Q: What does RPBE give for TmPtGe2 [Immm] (compare: mixture) (remark: 4f levels left out)?
A: The volume V from the Hammer–Hansen–Nørskov functional (RPBE) is 19.79 Å³ per atom and the ΔE<sub>f</sub> (RPBE) is -0.788 eV per atom.